{"formula": "SrMgH4", "sg": "Cmc21", "case": "holes", "xc": "HSE06 + SOC", "Seebeck coefficient at 600 K (doping 1e+18 per cm³) [μV/K]": 580, "Seebeck coefficient at 600 K (doping 1e+19 per cm³) [μV/K]": 383, "Seebeck coefficient at 600 K (doping 1e+20 per cm³) [μV/K]": 205, "Seebeck coefficient at 600 K (doping 1e+21 per cm³) [μV/K]": 93}
{"formula": "langasite-type La₃Ga₅HfO₁₄", "case": "n-type conduction", "xc": "r2SCAN + SOC", "Seebeck coefficient at 600 K (doping 1e+18 per cm³) [μV/K]": -478, "Seebeck coefficient at 600 K (doping 1e+19 per cm³) [μV/K]": -283, "Seebeck coefficient at 600 K (doping 1e+20 per cm³) [μV/K]": -114}
{"formula": "Cu2HgSnTeSe3", "sg": "Cm", "case": "holes", "xc": "r2SCAN + SOC", "remark": "The undoped crystal's own electrons and holes change the coefficient by 10 μV/K or more up to 10²⁰ per cm³ at 300 K, up to 10²⁰ at 600 K and up to 10²⁰ at 900 K, and the second set's often at heavier doping and lower temperature too. Those values, of which some even have their sign reversed, hang on the overlap, and on giving electrons and holes the same relaxation time. r2SCAN can close a real gap", "Seebeck coefficient at 600 K (doping 1e+18 per cm³) [μV/K]": -39, "Seebeck coefficient at 600 K (doping 1e+19 per cm³) [μV/K]": -23, "Seebeck coefficient at 600 K (doping 1e+20 per cm³) [μV/K]": 104, "Seebeck coefficient at 600 K (doping 1e+21 per cm³) [μV/K]": 100}
{"formula": "valentinite (Sb₂O₃)", "case": "mobile holes (h⁺)", "xc": "HSE06 + SOC", "Seebeck coefficient at 600 K (doping 1e+18 per cm³) [μV/K]": 604, "Seebeck coefficient at 600 K (doping 1e+19 per cm³) [μV/K]": 408, "Seebeck coefficient at 600 K (doping 1e+20 per cm³) [μV/K]": 222, "Seebeck coefficient at 600 K (doping 1e+21 per cm³) [μV/K]": 95}
{"formula": "Cs1 La1 Nb2 O7", "sg": "P4/mmm, no. 123", "case": "n-type conduction", "xc": "HSE06 + SOC", "Seebeck coefficient at 600 K (doping 1e+18 per cm³) [μV/K]": -576, "Seebeck coefficient at 600 K (doping 1e+19 per cm³) [μV/K]": -378, "Seebeck coefficient at 600 K (doping 1e+20 per cm³) [μV/K]": -189, "Seebeck coefficient at 600 K (doping 1e+21 per cm³) [μV/K]": -40}
{"formula": "As1 Ca1 Mg2 Sb1", "sg": "P3m1, no. 156", "case": "mobile holes (h⁺)", "xc": "HSE06 + SOC", "Seebeck coefficient at 600 K (doping 1e+18 per cm³) [μV/K]": 524, "Seebeck coefficient at 600 K (doping 1e+19 per cm³) [μV/K]": 330, "Seebeck coefficient at 600 K (doping 1e+20 per cm³) [μV/K]": 160, "Seebeck coefficient at 600 K (doping 1e+21 per cm³) [μV/K]": 51}
{"formula": "Ca1 N2 Sn1", "sg": "R3̄m, no. 166", "case": "n-type conduction", "xc": "r2SCAN + SOC", "Seebeck coefficient at 600 K (doping 1e+18 per cm³) [μV/K]": -381, "Seebeck coefficient at 600 K (doping 1e+19 per cm³) [μV/K]": -193, "Seebeck coefficient at 600 K (doping 1e+20 per cm³) [μV/K]": -62}
{"formula": "As1 Bi1 Te3", "sg": "P2₁/m, no. 11", "case": "n-type conduction", "xc": "HSE06 + SOC", "Seebeck coefficient at 600 K (doping 1e+18 per cm³) [μV/K]": -162, "Seebeck coefficient at 600 K (doping 1e+19 per cm³) [μV/K]": -336, "Seebeck coefficient at 600 K (doping 1e+20 per cm³) [μV/K]": -189, "Seebeck coefficient at 600 K (doping 1e+21 per cm³) [μV/K]": -42}
{"formula": "As2 Mg2 Sr1", "sg": "P3̄m1, no. 164", "case": "n-type conduction", "xc": "r2SCAN + SOC", "Seebeck coefficient at 600 K (doping 1e+18 per cm³) [μV/K]": -622, "Seebeck coefficient at 600 K (doping 1e+19 per cm³) [μV/K]": -424, "Seebeck coefficient at 600 K (doping 1e+20 per cm³) [μV/K]": -231, "Seebeck coefficient at 600 K (doping 1e+21 per cm³) [μV/K]": -72}
{"formula": "C₄H₁₄Li₂O₁₂P₄", "sg": "C2/c, no. 15", "case": "n-type conduction", "xc": "HSE06 + SOC", "Seebeck coefficient at 600 K (doping 1e+18 per cm³) [μV/K]": -542, "Seebeck coefficient at 600 K (doping 1e+19 per cm³) [μV/K]": -345, "Seebeck coefficient at 600 K (doping 1e+20 per cm³) [μV/K]": -162, "Seebeck coefficient at 600 K (doping 1e+21 per cm³) [μV/K]": -38}
{"formula": "CaZnPb", "sg": "P63mc", "case": "holes", "xc": "r2SCAN + SOC", "remark": "The undoped crystal's own electrons and holes change the coefficient by 10 μV/K or more up to 10²⁰ per cm³ at 300 K, up to 10²⁰ at 600 K and up to 10²¹ at 900 K, and the second set's often at heavier doping and lower temperature too. Those values, of which some even have their sign reversed, hang on the overlap, and on giving electrons and holes the same relaxation time. r2SCAN can close a real gap. HSE06 gives these bands no gap", "Seebeck coefficient at 600 K (doping 1e+18 per cm³) [μV/K]": -54, "Seebeck coefficient at 600 K (doping 1e+19 per cm³) [μV/K]": -54, "Seebeck coefficient at 600 K (doping 1e+20 per cm³) [μV/K]": -50, "Seebeck coefficient at 600 K (doping 1e+21 per cm³) [μV/K]": 29}
{"formula": "Au1 Ge1 Lu1", "sg": "P6₃mc, no. 186", "case": "mobile holes (h⁺)", "xc": "r2SCAN + SOC", "remark": "The undoped crystal's own electrons and holes change the coefficient by 10 μV/K or more up to 10²⁰ per cm³ at 300 K, up to 10²⁰ at 600 K and up to 10²⁰ at 900 K, and the second set's often at heavier doping and lower temperature too. Those values, of which some even have their sign reversed, hang on the overlap, and on giving electrons and holes the same relaxation time. r2SCAN can close a real gap", "Seebeck coefficient at 600 K (doping 1e+18 per cm³) [μV/K]": -49, "Seebeck coefficient at 600 K (doping 1e+19 per cm³) [μV/K]": -48, "Seebeck coefficient at 600 K (doping 1e+20 per cm³) [μV/K]": -31, "Seebeck coefficient at 600 K (doping 1e+21 per cm³) [μV/K]": 33}